Computed values

Within TM, Al$_3$InAsSb$_3$ (Amm2) is found to have a unit cell volume of 457.8 Å³ and a number of formula units Z of 2.

PtAs2 (Pnnm) was studied in PBEsol, where its volume of the conventional unit cell equals 111.2 Å³ and its number of atoms in the cell equals 6.

Within PBEsol, GaIn$_2$Mg$_3$Ba$_3$ (P$\bar{6}$2m) is found to have a unit cell volume of 279.7 Å³ and a number of formula units Z of 1.

GaNi$_2$ (C2/m) was studied in r2SCAN, where its volume of the conventional unit cell (Z = 4) equals 136.3 Å³.

PtZnH$_6$ (R$\bar{3}$) was studied in HSE06, where its conventional cell volume (hexagonal axes, 24 atoms) equals 207.2 Å³.

IrGe (P6$_3$mc) was studied in PBEsol, where its unit cell volume (4 atoms) equals 82.12 Å³.

Within PET-OMat-S (machine-learned potential), RhNiMo$_2$Ti$_4$ (P4/mmm) is found to have a volume of the conventional unit cell (Z = 1) of 119.1 Å³ and a volume per atom of 14.89 Å³.

SnCd$_2$PbS$_4$ (Pmmm) was studied in PET-MAD-S 1.6 (machine-learned potential), where its volume of the unit cell equals 184.1 Å³, its number of formula units Z equals 1 and its volume per atom equals 23.01 Å³.

Within r2SCAN+SOC, Al$_2$InW (I4/mmm) is found to have a volume of the unit cell of 133.1 Å³ and a number of formula units Z of 2.

ZrNb$_4$Se$_9$Te (P3m1) was studied in PBE+D3(BJ), where its conventional cell volume equals 324.1 Å³ and its number of formula units Z equals 1.

Within PBEsol+D3, CuS (P4$_2$/mmc) is found to have a unit cell volume (Z = 2) of 68.18 Å³ and a volume per atom of 17.05 Å³.

Within MACE-MPA-0+D3(BJ) (machine-learned potential), ZnAu$_2$SiSe$_4$ (Pmn2$_1$) is found to have a unit cell volume (Z = 2) of 369.0 Å³.

MAX-phase GaNb$_2$C was studied in PET-OMat-S (machine-learned potential), where its conventional cell volume (8 atoms) equals 118.2 Å³.

Within r2SCAN+rVV10, WNa$_4$Se$_4$S (P2$_1$/c) is found to have a cell volume (40 atoms) of 1108 Å³ and a volume per atom of 27.69 Å³.

Zn$_4$CdSe$_4$Te (Imm2) was studied in r2SCAN+rVV10, where its cell volume equals 492.6 Å³ and its number of formula units Z equals 2.

Within PBEsol, Ti$_2$ZrVN$_2$ (Amm2) is found to have a unit cell volume of 149.7 Å³, a number of atoms in the cell of 12 and a volume per atom of 12.47 Å³.

TlNaCs$_2$Br$_6$ (Fm$\bar{3}$m) was studied in r2SCAN, where its unit cell volume equals 1440 Å³, its number of formula units Z equals 4 and its volume per atom equals 35.99 Å³.

GeSi2 (Cmc21) was studied in HSE06, where its conventional cell volume equals 502.6 Å³ and its number of formula units Z equals 8.

Within r2SCAN+D3(BJ), Hf$_3$S$_4$Te$_2$ (P3m1) is found to have a unit cell volume of 224.0 Å³ and a number of formula units Z of 1.

Within r2SCAN+rVV10, AgMg2AlSe4 (I-42m) is found to have a cell volume of 402.6 Å³, a number of atoms in the cell of 16 and a volume per atom of 25.16 Å³.

wurtzite CoO (P63mc) was studied in HSE06, where its cell volume V (4 atoms) equals 47.68 Å³.

TlVF4 (P21/m) was studied in r2SCAN+U, where its unit cell volume equals 191.9 Å³ and its number of atoms in the cell equals 12.

Ag$_2$Rb$_5$KBr$_4$ (C2/m) was studied in HSE06, where its volume of the conventional unit cell equals 1060 Å³ and its number of formula units Z equals 2.

Within r2SCAN+rVV10, Ag$_3$Au$_2$ (R$\bar{3}$m) is found to have a volume of the conventional unit cell (hexagonal axes) of 255.4 Å³ and a number of formula units Z of 3.